formula  symmetry  experimental value  theory  result
La2NiZnC  No. 123  -  r2SCAN  unscreened plasma energy of free electrons 4.31 eV; least unscreened plasma energy over polarisations 3.78 eV; lowest plasmon 5.87 eV; plasmonic quality −ε1/ε2 at 633 nm 0.23; sunlight absorbed by an opaque piece 39 %; daylight through a 10 nm film 30 %
Ca3RhN3  P63/m  -  r2SCAN  unscreened plasma energy of free electrons 1.20 eV; least unscreened plasma energy over polarisations 0.84 eV; lowest plasmon 0.76 eV; width of clear window above plasmon 0.15 eV; sunlight absorbed by an opaque piece 73 %; daylight through a 10 nm film 61 %
Hf2ZrGa  No. 123  -  r2SCAN  unscreened plasma energy of free electrons 4.02 eV; least unscreened plasma energy over polarisations 3.95 eV; lowest plasmon 16.92 eV; plasmonic quality −ε1/ε2 at 633 nm 0.16; sunlight absorbed by an opaque piece 38 %; daylight through a 10 nm film 20 %
BaAgZnGe2  No. 119  -  r2SCAN  unscreened plasma energy of free electrons 4.47 eV; least unscreened plasma energy over polarisations 4.25 eV; lowest plasmon 12.13 eV; sunlight absorbed by an opaque piece 49 %; daylight through a 10 nm film 29 %; width of hyperbolic range 0.00 eV
Sc4NiIrCu2  No. 166  -  r2SCAN  unscreened plasma energy of free electrons 4.69 eV; least unscreened plasma energy over polarisations 4.61 eV; lowest plasmon 13.39 eV; plasmonic quality −ε1/ε2 at 633 nm 0.05; sunlight absorbed by an opaque piece 42 %; daylight through a 10 nm film 39 %
BaScGe  No. 129  -  r2SCAN  unscreened plasma energy of free electrons 1.91 eV; least unscreened plasma energy over polarisations 1.81 eV; lowest plasmon 10.56 eV; sunlight absorbed by an opaque piece 60 %; daylight through a 10 nm film 30 %; width of hyperbolic range 0.00 eV
Sc8Se3S4  No. 12  -  r2SCAN  unscreened plasma energy of free electrons 2.65 eV; least unscreened plasma energy over polarisations 2.43 eV; plasmonic quality −ε1/ε2 at 633 nm 0.76; sunlight absorbed by an opaque piece 42 %; daylight through a 10 nm film 52 %; mean interband ε2 from 800 to 2500 nm 32
Ni2Si (dinickel silicide)  No. 59  Ni2Si (Pnma): plasma energy = 2.4 eV (optical)  r2SCAN  unscreened plasma energy of free electrons 4.30 eV; least unscreened plasma energy over polarisations 2.95 eV; lowest plasmon 20.47 eV; plasmonic quality −ε1/ε2 at 633 nm 0.10; sunlight absorbed by an opaque piece 44 %; daylight through a 10 nm film 26 %